Computed values

BeP2 [C2/c, no. 15] / DFT (r2SCAN) / Bader volume averaged over Be sites 2.2 Å^3 / Bader volume averaged over P sites 22.6 Å^3
Ia-3 Lu2O3 (110) with a Pm-3m LuPd (110) overlayer / r2SCAN+rVV10 (remark: this method failed a lab check: work of separation) / W_sep 1.80 J m-2
α-ZnP2O6 (100), terminated by 2 O over P and O / DFT (r2SCAN) / E − E_VBM of occupied surface states 2.07 eV / isotropic surface stress f (tensile positive) -0.3 N/m
a-Si4N2O5, holes trapped by the film itself / hybrid DFT (HSE06) (remark: this method failed its lab check in oxides; a learned potential made the glass; HSE06 spreads holes too much in silica; often metastable) / SD of the (+2/+1) level above EV over sites 0.83 eV / SD of the (+2/0) level above EV over sites 0.45 eV